Computed values

[MACE-MPA-0 (machine-learned potential)] Pb3Cd2Se2Te3 (Immm): min. optical phonon freq. at Γ (imag. as negative) = -80.06 cm-1
[GGA-PBEsol] Lu2B (Fm-3m): min. optical phonon freq. at Γ (imag. as negative) = 131.9 cm-1
[r2SCAN meta-GGA] BaY2Si2S8 (Cc): elastic stiffness constant C44 = 9.5 GPa, elastic stiffness constant C55 = 15.4 GPa, elastic stiffness constant C66 = 12.7 GPa, elastic stiffness constant C15 = 3.0 GPa, elastic stiffness constant C25 = 0.3 GPa, elastic stiffness constant C35 = -3.4 GPa
[r2SCAN meta-GGA] ZnInGaO4 (R3m): static k value = 10.6
[r2SCAN with HSE06 band edges] Na3SbO3 (I-43m), Ce on Na's site, in the growth that favours it most: formation energy E_f of the defect with charge -3 for a Fermi level at the top of the valence band = 14.66 eV
[r2SCAN+U] CuCdGe2O6 (C2/c): copper electric field gradient (Vzz) = 16.3 ×10²¹ V/m², asymmetry parameter η of the Cu EFG tensor = 0.07, Cu quadrupolar coupling magnitude = 86.7 MHz, highest NQR transition frequency for Cu = 43.4 MHz, cadmium electric field gradient (Vzz) = -5.09 ×10²¹ V/m², asymmetry parameter η of the Cd EFG tensor = 0.60
[GGA-PBEsol] ScKF4 (P4/mmm): min. optical phonon freq. at Γ (imag. as negative) = 127.9 cm-1, average electronic part of the relative permittivity = 2.503, directionally averaged long-wavelength refractive index = 1.582, optical anisotropy Δn (ne − no) = -0.061
[DFT-LDA] Cs2PdH2 (I4/mmm): E_f = -0.44 eV/atom
[r2SCAN meta-GGA] CaCuO2 (Cmmm), at 600 kelvin: frequency at which the normalised accumulated lattice thermal conductivity for 100 nm crystallites reaches 50% = 126 cm-1, frequency at which the normalised accumulated lattice thermal conductivity for 100 nm crystallites reaches 90% = 349 cm-1
[r2SCAN meta-GGA] La6YIn2 (C2/m): cell volume per atom = 33.1 Å³ per atom
[r2SCAN meta-GGA] Na2PdIn2O6 (C2/m): energy above the ground-state hull = 31 meV/atom, atomization energy per atom = 4.06 eV/atom, density = 5.53 g/cm3
[r2SCAN+rVV10] K2CeNpTe4 (P2/m): electron m* (∥ b) = 12 m₀, a-axis electron effective mass = 28 m₀
[r2SCAN with HSE06 band edges] Li4TaNb3O12 (R3), Li-site Mg (Mg_Li), 3a site (0, 0, 0.5), most favorable growth conditions for the defect (remark: further charges may be stable): formation energy with the Fermi level at midgap = -1.39 eV
[r2SCAN meta-GGA] NbMoPd4 (Pmmm): spectral position of the reflectivity minimum = 480 nm, minimum reflectance of the dip = 56 %
[r2SCAN shifted to the HSE06 gap] Na3Ti2VSe6 (C2/m): long-wavelength refractive index = 3.07, electronic contribution to the dielectric constant = 9.44, refractive index at 589 nm = 1.80, birefringence in the long-wavelength limit = 0.835, optical anisotropy Δn (589 nm) = 1.083, direct absorption edge (α = 1 μm⁻¹) = 1.09 eV
[r2SCAN+D3(BJ)-ATM] Fr2NbSeI5 (I4mm): cell volume per atom = 42.5 Å³ per atom